Simulation summary

Within r2SCAN, the Hf-Co-Al compound HfCo$_3$Al$_2$ (space group #164) is found to have a d ln M/d ln V of 2.37 and an inverse volume compressibility of 163 GPa.